{"compound": "CeWO₄", "space_group": "C2/c, monoclinic", "method": "HISS", "remark": "another spin order may be lower", "total spin moment per formula unit [μB]": 2.00}
{"compound": "ScRu₃B₂", "space_group": "P6/mmm, hexagonal", "method": "r²SCAN", "net moment [μB per formula unit]": 0.00}
{"compound": "Zr₃Zn₃N", "space_group": "Fd3̄m, cubic", "method": "r²SCAN", "net moment per formula unit [μB]": 0.00}
{"compound": "Zr(TeO3)2", "space_group": "P21/c", "method": "r²SCAN", "net magnetic moment [μB per formula unit]": 0.00}
{"compound": "Ti₂Mo₂Al", "space_group": "R3̄m, rhombohedral", "method": "r²SCAN", "net magnetic moment per formula unit [μB]": 0.00}
{"compound": "La₂Si", "space_group": "I4/mcm, tetragonal", "method": "GGA-PBE", "total magnetic moment per formula unit [μB]": 1.00}
{"compound": "Ge₁₈Si₅", "space_group": "I4̄3m, cubic", "method": "r²SCAN", "net moment [μB per formula unit]": 0.00}
{"compound": "NaAl(CN₂)₂", "space_group": "Pnnm, orthorhombic", "method": "B3LYP", "net magnetic moment [μB/formula unit]": 0.00}
{"compound": "Zr₃Ti₃BSb₂", "space_group": "P6̄2m, hexagonal", "method": "r²SCAN", "net moment [μB/formula unit]": 0.00}
{"compound": "CaPd5C3", "space_group": "P-3", "method": "r²SCAN", "remark": "the magnetic order is undecided", "total magnetic moment [μB/formula unit]": 0.33}
{"compound": "LiUSn₂S₅", "space_group": "Cmc2₁, orthorhombic", "method": "r²SCAN+rVV10", "magnetic moment [μB/formula unit]": 0.00}
{"compound": "SrCaZnO₃", "space_group": "Cmcm, orthorhombic", "method": "r²SCAN", "net moment per formula unit [μB]": 0.00}
{"compound": "Sr4OI6", "space_group": "P63mc", "method": "r²SCAN+rVV10", "magnetic moment [μB/formula unit]": 0.00}
{"compound": "TiTa₂AgZnSn₂Ge", "space_group": "Pmm2, orthorhombic", "method": "r²SCAN", "total spin moment per formula unit [μB]": 0.00}
{"compound": "KNa3Ni4F12", "space_group": "Pm", "method": "r²SCAN", "net magnetic moment per formula unit [μB]": 0.00}
{"compound": "K₃Au₅Cd₂", "space_group": "Cmmm, orthorhombic", "method": "r²SCAN", "magnetic moment [μB per formula unit]": 0.00}